Calculated properties

| compound | symmetry | theory | result |
|---|---|---|---|
| Ni$_{3}$Fe$_{2}$(SeO$_{3}$)$_{6}$·2H$_{2}$O | P$\bar{1}$ | r2SCAN+U+rVV10 | unit cell volume 414.1 Å³; number of atoms in the cell 35 |
| PbGaAlSe$_{4}$ | P4/nbm | HSE06 | unit cell volume 372.2 Å³; number of atoms in the cell 14 |
| Ta$_{2}$Pt$_{2}$SiGe | Pm | SOGGA | cell volume (6 atoms) 92.33 Å³ |
| Y$_{3}$HfPt$_{4}$PbBi$_{3}$ | P$\bar{4}$3m | r²SCAN | conventional cell volume (Z = 1) 293.0 Å³ |
| SnGeO$_{4}$ | P2$_{1}$/c | HSE06 | cell volume 127.0 Å³; number of atoms in the cell 12 |
| LaO(O$_{2}$) | Cmcm | r²SCAN | unit-cell volume 215.4 Å³; number of atoms in the cell 16; volume per atom 13.46 Å³ |
| Hg5ZnS2Te4 | P3m1 | SOGGA | cell volume V (12 atoms) 358.4 Å³; volume per atom 29.87 Å³ |
| Mg4As2N | I4/mmm | PBEsol | unit cell volume 234.8 Å³; number of atoms in the cell 14 |
| Mg$_{2}$Mn$_{2}$GeSi | P4mm | r²SCAN | unit cell volume (6 atoms) 102.8 Å³; volume per atom 17.13 Å³ |
| K3CeF8 | Pm-3m | r²SCAN | cell volume (12 atoms) 210.0 Å³ |
| β-Ge3N4 | P63/m | OFR2 | unit cell volume 173.5 Å³; number of atoms in the cell 14 |
| YSbO$_{4}$ | I4$_{1}$/amd | PBEsol | unit cell volume (Z = 4) 350.1 Å³; volume per atom 14.59 Å³ |